Crystal  Symmetry  Theory  Result
RbEr2Cu3Se5  Cmcm, orthorhombic  r2SCAN+rVV10  cell volume 983.8 Å³; number of formula units Z 4
IrRh2S8  P-1  DFT-r2SCAN  unit-cell volume 183.7 Å³; number of formula units Z 1
Na3WO4Cl  P4/nmm, tetragonal  DFT-PBE  volume of the unit cell (Z = 2) 312.3 Å³
Ti5Se4  I4/m, tetragonal  DFT-PBEsol  conventional cell volume (18 atoms) 315.3 Å³
W2MoCrN4  P3m1, trigonal  PET-OMat-S (machine-learned potential)  unit cell volume 157.1 Å³; number of atoms in the cell 16
In3SiS4  I-43m  DFT-r2SCAN  unit cell volume (16 atoms) 379.7 Å³
CsDyCdSe3  Cmcm, orthorhombic  r2SCANh  unit cell volume 766.1 Å³; number of atoms in the cell 24
Eu2(BO3)Br  P-3m1, trigonal  DFT-PBE  cell volume V (Z = 2) 254.0 Å³
manganese metal  Im-3m, cubic  DFT-PBE  cell volume (2 atoms) 21.90 Å³
Tl4CdBr6  Im-3m, cubic  r2SCAN+rVV10  conventional cell volume 800.8 Å³; number of formula units Z 2; volume per atom 36.40 Å³
ScRhCu4  F-43m, cubic  DFT-r2SCAN  volume of the conventional unit cell (24 atoms) 316.6 Å³
Mn6ZnGeN2  P4/mmm, tetragonal  DFT-r2SCAN  unit cell volume (Z = 1) 125.9 Å³